Compound  Space group  Theory  Result
Zn₃Be₃Se₄S₂  P1  r²SCAN  unit-cell volume (12 atoms) 225.0 Å³
TiSi₂N₄  Fd3̄m  r²SCAN  volume of the conventional unit cell 513.0 Å³; number of formula units Z 8; volume per atom 9.160 Å³
Y₂PtAg  Fm3̄m  PET-OMAD-S (machine-learned potential)  unit cell volume 342.1 Å³; number of atoms in the cell 16
AgAuS₂  C2/m  r2SCAN+D3(BJ)  unit-cell volume 160.0 Å³; number of atoms in the cell 8
Ag3Cu3Sn2  Amm2  GGA-PBEsol  unit cell volume (16 atoms) 259.1 Å³
P₄N₄F₈  P2₁/c  r2SCAN+rVV10  volume of the conventional unit cell (Z = 2) 427.8 Å³
MoMn₃As₃  Cm  r2SCAN+rVV10  volume of the conventional unit cell (Z = 4) 464.5 Å³
SnSeTe  P3m1  PBE+D3(BJ)  unit-cell volume 82.09 Å³; number of atoms in the cell 3
SnO₂  P4₂/nmc  GGA-PBE  volume of the conventional unit cell (Z = 2) 72.95 Å³; volume per atom 12.16 Å³
GaAl₂B₂Sb₅  R3m  r2SCAN+D3(BJ)  unit cell volume (hexagonal axes) 732.2 Å³; number of atoms in the cell 30; volume per atom 24.41 Å³
In₂BP₃O₁₂  P6₃/m  revTPSS  conventional cell volume (Z = 2) 465.1 Å³
LaYBi  P4/nmm  r²SCAN  volume of the unit cell 196.7 Å³; number of formula units Z 2; volume per atom 32.78 Å³
NaLi2KI4  I-42m  GGA-PBEsol  volume of the conventional unit cell 648.0 Å³; number of atoms in the cell 16
YMnC  P4₂/nnm  r²SCAN  volume of the unit cell (12 atoms) 199.1 Å³
Ga2PSb  I-42d  GGA-PBEsol  volume of the conventional unit cell 382.3 Å³; number of formula units Z 4
FeF₃  Pmmn  r2SCAN+U  unit cell volume (24 atoms) 304.6 Å³; volume per atom 12.69 Å³